## ZnAl2SiN4 [#4]
r2SCAN results
volume of the conventional unit cell (Z = 4): 330.9 Å³
volume per atom: 10.34 Å³

## Ni3AuSi6 [#166]
PBE results
volume of the conventional unit cell (hexagonal axes): 419.4 Å³
number of atoms in the cell: 30